- Au<sub>2</sub>Cu (I4/mmm): r²SCAN V/N 15.6 Å³ per atom
- Cu<sub>6</sub>Mg<sub>12</sub>Rh (Im-3): r²SCAN interband part of Im ε(ω) at a photon energy of 3 eV 6.0, interband part of Im ε(ω) at a photon energy of 5 eV 2.8
- K<sub>3</sub>OsS<sub>4</sub> (I4/mmm): MACE-MPA-0 (machine-learned potential) (remark: doubtful: it relaxed to a cell whose proportions differ from the given one's by over 8%) ΔE<sub>f</sub> -0.53 eV atom⁻¹
- MoTi<sub>3</sub> (Immm): PET-MAD-S 1.6 (machine-learned potential) ΔE<sub>f</sub> -0.10 eV atom⁻¹